Simulation summary

Compound; Space group; System; experimental value; Method; Result
Li2Mg3As2Te; P4/mmm; -; -; PET-OMAD-S (machine-learned potential); K0 48 GPa
hexagonal N₂NbZr; No. 187; -; -; PBE; V/N 11.4 Å^3/atom
alpha-AsRh₂; -; -; -; r2SCAN, for the best-conducting or the mean polarisation; energy of the first plasmon for the polarisation of highest conductivity or averaged over polarisations 12.80 eV
Cs2InAlF6; Fm-3m; -; -; r2SCAN+rVV10; heat of formation -3.21 eV per atom
monoclinic GdLu₃S₆; No. 11; -; -; PBE; calculated minimum direct band gap 1.02 eV
MgAg2Sn; I4/mmm; -; -; PBE; "mass density 7.39 g/cc; cohesive energy 2.54 eV per atom; D(EF) 0.38 per eV per atom"
tetragonal La₃Th; No. 123; -; -; PBEsol; electron-phonon resistivity at 300 K 87.7 μΩ·cm
MgZnNF; Imma; temperature: 300; -; PET-MAD, anharmonic (SCPH), on a structure that the potential relaxed and DFT didn't; "static frequency of the softest supercell mode at room temperature from SCPH with an MLIP 59 cm^-1; static frequency of the softest cell-doubling mode at room temperature (SCPH, machine-learned potential) 81 cm^-1; anharmonicity measure σ^A at room temperature (SCPH, MLIP) 0.25; vibrational free energy F_vib at room temperature (SCPH, ML potential) 27.4 meV atom⁻¹; dynamical stabilization temperature (SCPH, machine-learned potential) 0.0 K"
rhombohedral AgPaSe₃; No. 161; -; -; r2SCAN+rVV10; "mass density 7.23 g/cc; cohesive energy 4.63 eV per atom"
antiperovskite CInTi₃; No. 221; on the lattice of Ti3AlC; -; PBEsol; "softest optical mode frequency at q = 0 (negative if unstable) 177.7 cm^-1; electron-phonon interaction constant lambda 0.259; average distance an electron travels between collisions at room temperature 4.351 nm"
NaCl-type rubidium iodide; -; at 1 GPa; RbI (Fm-3m) at ambient pressure: electron mass 0.72 m_e (polaron mass, cyclotron resonance); GLLB-SC; electron effective mass 0.35 mₑ
orthorhombic Nb₃O₁₀Pb₂Tl; No. 26; -; -; r2SCAN; electron effective mass 0.66 mₑ
CsReCl5; P4/mmm; -; -; r2SCAN+rVV10; "mass density 3.56 g/cc; cohesive energy 3.44 eV per atom"
trigonal Po₂SnZn; No. 156; -; -; r2SCAN with spin-orbit coupling; "band gap calculated with r2SCAN including spin-orbit coupling 0.00 eV; non-trivial energy gap calculated with r2SCAN 0.00 eV"
tetragonal CuRbTe₂Zn; No. 119; -; -; HSEsol; heat of formation -0.68 eV per atom
triclinic Ca₂CoFeO₆; No. 2; -; -; r2SCAN+U; heat of formation -2.05 eV per atom